Simulation summary

formula; symmetry; method; result
SnNb7; No. 139; HISS; "unit cell volume (16 atoms) 293.0 Å³; volume per atom 18.31 Å³"
Al3B2As5; No. 160; PET-OMat-S (machine-learned potential); cell volume V (hexagonal axes, Z = 3) 589.5 Å³
BiCsBr4; No. 125; r2SCAN+rVV10; unit-cell volume (Z = 2) 412.3 Å³
SnZnCs2; No. 63; r²SCAN; "cell volume (Z = 4) 706.2 Å³; volume per atom 44.14 Å³"